Calculated properties

| Compound | Symmetry | Functional | Formation energy [eV/atom] | measured |
|---|---|---|---|---|
| Co2NiBe6 | P-62m | DFT-r2SCAN | -0.1 | - |
| hexagonal ScS | P6₃/mmc | DFT-r2SCAN | -2.1 | ScS (NaCl type, Fm-3m): formation enthalpy -413 kJ/mol (298 K) |
| RbInTiF6 | Cm | r2SCAN+U | -3.2 | - |
| LuCoTl2 | Pmma | DFT-r2SCAN | -0.1 | - |